Q: What does PET-OMAD-S (machine-learned potential) give for Sr4H5F3 (P-43m)?
A: The cell volume V is 192.3 Å³ and the number of atoms in the cell is 12.